Calculated properties

DFT-r2SCAN gives IrCrZr2 [No. 65] (remark: another spin order may be lower) a total magnetization of 1.01 μB per formula unit.
DFT-r2SCAN gives Co3ZrSc2Si3 [No. 62] a magnetic moment per formula unit of 0.00 μB.
vdW-DF-cx predicts that Pd2Co2SiGe [No. 6] (remark: another spin order may be lower) has a total spin moment of 1.00 μB per formula unit.
optB88-vdW gives Co3Ir3WTa [No. 38] (remark: another spin order may be lower) a magnetic moment of 0.58 μB/formula unit.
DFT-r2SCAN predicts that MnRu3Si4 [R3] has a total spin moment of 3.67 μB/formula unit.
DFT-r2SCAN predicts that RhHfP [No. 62] has a magnetic moment of 0.00 μB/formula unit.
DFT-r2SCAN gives Nb2ZnMgN4 [No. 160] a total magnetic moment of 0.00 μB per formula unit.
DFT-r2SCAN gives Sc20Mn3Ni4 [Amm2] (remark: the magnetic order is undecided) a total magnetic moment of 0.00 μB per formula unit.
SCAN+rVV10 gives GaVF6 [No. 148] a total spin moment of 2.0 μB/formula unit.
r2SCAN+rVV10 predicts that indium sulfide [No. 60] has a total spin moment per formula unit of 0.00 μB.
r2SCAN+rVV10 predicts that Ba2CuScO3Te [P4/nmm] has a total spin moment of 0.00 μB per formula unit.
r2SCANh gives CrNdOS [No. 166] (remark: 4f moments left out) a magnetic moment per formula unit of 0.00 μB.
DFT-r2SCAN predicts that Y2AsN [R-3m] has a total magnetic moment per formula unit of 0.00 μB.
DFT (LDA) gives SnVS4 [No. 10] (remark: another spin order may be lower) a magnetic moment of 0.50 μB/formula unit.
DFT-r2SCAN gives Ce4Rh4Si3 [C2/c] (remark: the magnetic order is undecided) a total spin moment per formula unit of 3.46 μB.
DFT-PBE predicts that B2 TiZn [Pm-3m] has a total magnetic moment per formula unit of 0.00 μB.
r2SCAN+rVV10 gives SbNOF6 [No. 4] a net magnetic moment of 0.00 μB per formula unit.
MS-PBEl gives Cu5Co3 [No. 99] (remark: another spin order may be lower) a magnetic moment per formula unit of 5.33 μB.
r2SCAN+rVV10 predicts that Rh2ZnSiS6 [No. 8] has a total spin moment per formula unit of 0.00 μB.
DFT-r2SCAN gives Mg2MoN3 [Cmcm] a magnetic moment per formula unit of 0.00 μB.
TASK predicts that InAg2PdCo [No. 156] (remark: another spin order may be lower) has a total spin moment of 2.21 μB/formula unit.
DFT-r2SCAN predicts that Mn5Co6Ga [P-3m1] has a magnetic moment of 0.00 μB/formula unit.
BEEF-vdW predicts that Ir12Fe2CrTa [No. 25] (remark: not the ground state) has a magnetic moment of 7.68 μB per formula unit.
PBEsol+SOC gives full-Heusler Co2MnGe a net moment per formula unit of 5.00 μB.
r2SCAN+rVV10 gives Zn2Ba3O5 [No. 14] a total magnetic moment of 0.00 μB/formula unit.
DFT-r2SCAN gives Cr2CN [No. 123] (remark: not the ground state) a net moment per formula unit of 4.71 μB.
DFT-r2SCAN gives Pt5Hf2Sc2Np [No. 63] a magnetic moment of 0.00 μB per formula unit.
DFT-r2SCAN predicts that CrKTeO6 [No. 149] has a magnetic moment of 0.00 μB/formula unit.
DFT-r2SCAN gives ReWSiB [No. 47] a magnetic moment of 0.00 μB/formula unit.
DFT-r2SCAN predicts that Co4YBaP4 [No. 123] has a total spin moment per formula unit of 3.04 μB.
DFT-r2SCAN gives YThB4 [P6/mmm] a total magnetic moment of 0.00 μB/formula unit.
DFT-r2SCAN predicts that InCuTi2 [No. 123] has a magnetic moment per formula unit of 0.00 μB.